Computed values

## O12Pu3Rb4Sr (Im-3m)
r2SCAN+U results
energy above hull: 0.0 meV/atom
density: 6.80 g/cm³

## Co3Sn2Ti2 (R3m)
r2SCAN meta-GGA results
remark: metallic, and in good metals electrons carry most of the heat
bulk over shear modulus: 2.07
longitudinal sound speed: 5.56 km/s
transverse sound speed: 3.02 km/s
mean sound speed: 3.37 km/s
Debye temperature: 405 K
minimum lattice thermal conductivity: 1.1 W/(m K)

## Au2In2Sc3Zn2 (Cm), on the lattice of Sc3Au2Al2Zn2
r2SCAN meta-GGA results
mean distance to the nearest neighbour: 2.628 Å
mean distance from the In site to its first shell of neighbours: 2.930 Å

## HfN2Zn (P3m1)
r2SCAN+rVV10 results
energy of formation: -1.23 eV/atom

## HNbPo2 (R3m), isolated sheet, 2 layers
r2SCAN+D3(BJ) results
cleavage energy: 0.48 J/m2

## AlLa3MgS7 (P6_3), Be atom occupying an Al lattice site
HSE06 hybrid DFT results
transition level above valence band (+1/-1): 0.73 eV
transition level below conduction band (+1/-1): 2.64 eV

## Al2BaCa2Ge2 (Immm)
r2SCAN meta-GGA results
width of hyperbolic range: 0.38 eV
mean interband ε2 from 800 to 2500 nm: 7.6

## EuO5SiTi (C2/c)
r2SCAN meta-GGA results
site moments (Eu): 6.50 μB
site moments (Ti): 0.20 μB